Simulation summary

We ran r2SCAN+U+rVV10 on Br₃Cr (space group R3̄) and found that its Cv(50 K) is 35.6 J/(mol K), its Cv(100 K) is 67.2 J/(mol K), its Cv(200 K) is 88.4 J/(mol K), its Cv(298 K) is 94.4 J/(mol K), its Cv(600 K) is 98.4 J/(mol K) and its Cv(1000 K) is 99.2 J/(mol K). As measured, it has a heat capacity of 96.4 J/(mol K) (298.15 K). We ran DFT-r2SCAN on AlN (space group Fm3̄m) and found that its Cv(50 K) is 0.4 J/(mol K), its Cv(100 K) is 5.0 J/(mol K), its Cv(200 K) is 20.4 J/(mol K), its Cv(298 K) is 31.4 J/(mol K), its Cv(600 K) is 44.0 J/(mol K) and its Cv(1000 K) is 47.6 J/(mol K). In the lab, AlN (P63mc) shows a heat capacity of 30.6 J/(mol K) (ceramic). When S₆Si₂Sn (space group C2/c) is calculated with DFT-r2SCAN, the Cv(50 K) is 52.2 J/(mol K), the Cv(100 K) is 102.6 J/(mol K), the Cv(200 K) is 162.0 J/(mol K), the Cv(298 K) is 189.9 J/(mol K), the Cv(600 K) is 214.2 J/(mol K) and the Cv(1000 K) is 220.5 J/(mol K). When Mg3CdO4 (space group Cmmm) is calculated with DFT-r2SCAN, the Cv(50 K) is 12.8 J/(mol K), the Cv(100 K) is 53.6 J/(mol K), the Cv(200 K) is 124.8 J/(mol K), the Cv(298 K) is 158.4 J/(mol K), the Cv(600 K) is 188.0 J/(mol K) and the Cv(1000 K) is 195.2 J/(mol K). When B₂BaS₆ (space group Cmce) is calculated with DFT-r2SCAN, the Cv(50 K) is 45.9 J/(mol K), the Cv(100 K) is 91.8 J/(mol K), the Cv(200 K) is 146.7 J/(mol K), the Cv(298 K) is 177.3 J/(mol K), the Cv(600 K) is 209.7 J/(mol K) and the Cv(1000 K) is 218.7 J/(mol K). We ran DFT-r2SCAN on schafarzikite-type MgO₄Sb₂ and found that its Cv(50 K) is 28.0 J/(mol K), its Cv(100 K) is 60.9 J/(mol K), its Cv(200 K) is 109.2 J/(mol K), its Cv(298 K) is 135.8 J/(mol K), its Cv(600 K) is 162.4 J/(mol K) and its Cv(1000 K) is 170.1 J/(mol K). We ran r2SCAN+U+rVV10 on Cl₃CsMn (space group R3̄m) and found that its Cv(50 K) is 53.5 J/(mol K), its Cv(100 K) is 91.5 J/(mol K), its Cv(200 K) is 114.0 J/(mol K), its Cv(298 K) is 119.5 J/(mol K), its Cv(600 K) is 123.5 J/(mol K) and its Cv(1000 K) is 124.0 J/(mol K). When KAu(IO3)4 (space group C2) is calculated with DFT-r2SCAN, the Cv(50 K) is 103 J/(mol K), the Cv(100 K) is 193 J/(mol K), the Cv(200 K) is 293 J/(mol K), the Cv(298 K) is 349 J/(mol K), the Cv(600 K) is 416 J/(mol K) and the Cv(1000 K) is 436 J/(mol K). We ran DFT-r2SCAN on As₃Sc₄Te (space group Cmmm) and found that its Cv(50 K) is 48.0 J/(mol K), its Cv(100 K) is 122.4 J/(mol K), its Cv(200 K) is 174.4 J/(mol K), its Cv(298 K) is 187.2 J/(mol K), its Cv(600 K) is 196.8 J/(mol K) and its Cv(1000 K) is 198.4 J/(mol K). We ran r2SCAN+U on CrF₈H₂Na₂ (space group C2/m) and found that its Cv(50 K) is 49 J/(mol K), its Cv(100 K) is 125 J/(mol K), its Cv(200 K) is 204 J/(mol K), its Cv(298 K) is 243 J/(mol K), its Cv(600 K) is 286 J/(mol K) and its Cv(1000 K) is 303 J/(mol K). We ran DFT-r2SCAN on S₂Zr (space group Fd3̄m) and found that its Cv(50 K) is 15.0 J/(mol K), its Cv(100 K) is 37.2 J/(mol K), its Cv(200 K) is 60.3 J/(mol K), its Cv(298 K) is 67.8 J/(mol K), its Cv(600 K) is 72.9 J/(mol K) and its Cv(1000 K) is 74.1 J/(mol K). In the lab, S2Zr (P-3m1) shows a heat capacity of 68.8 J/(mol K) (298 K). When BaCaCo₂F₈ (space group P1̄) is calculated with r2SCAN+U, the Cv(50 K) is 58 J/(mol K), the Cv(100 K) is 139 J/(mol K), the Cv(200 K) is 230 J/(mol K), the Cv(298 K) is 264 J/(mol K), the Cv(600 K) is 289 J/(mol K) and the Cv(1000 K) is 295 J/(mol K).